Computed values

* Ge3N4 in I-43d: r²SCAN conventional cell volume (28 atoms) 316.1 Å³
* PbMnF6 in R-3: r2SCAN+U conventional cell volume (hexagonal axes) 349.7 Å³, number of atoms in the cell 24
* Mg2S3O in P21: GGA-PBEsol conventional cell volume (12 atoms) 193.5 Å³
* DyIrSi3 in I4mm: r²SCAN (remark: doubtful: the cells may be in different spin or electronic states, so their differences needn't come from the stated change) conventional cell volume 171.3 Å³, number of formula units Z 2
* SrAl2ZrO6 in R32: GGA-PBEsol conventional cell volume (hexagonal axes, Z = 3) 303.7 Å³
* SrYPtGa in Amm2: r²SCAN conventional cell volume 209.2 Å³, number of formula units Z 2, volume per atom 26.16 Å³
* Sn3Si2Ge3 in Cm: r²SCAN conventional cell volume 424.0 Å³, number of formula units Z 2
* CsPt9CuSiAs2 in Amm2: r²SCAN conventional cell volume 512.7 Å³, number of atoms in the cell 28
* ZnMoN2 in P63mc: r²SCAN conventional cell volume 83.60 Å³, number of atoms in the cell 8
* Sr2NpSe4 in Pbam: r2SCAN+rVV10 conventional cell volume 417.5 Å³, number of atoms in the cell 14
* NbWMn2 in Fm-3m: MACE-MPA-0 (machine-learned potential) conventional cell volume (16 atoms) 224.0 Å³
* Pd2AuAgCu2Sn2 in Pm: TPSS conventional cell volume 130.4 Å³, number of formula units Z 1